| formula | space group | theory | calculated VBM–CBM gap [eV] |
|---|---|---|---|
| Y2SnS4 | C2/m | HSE06 hybrid DFT | 1.48 |